Task: estimate the r2SCAN result for SnGeSe4 (P-42c).
Answer: enthalpy of formation -0.3 eV per atom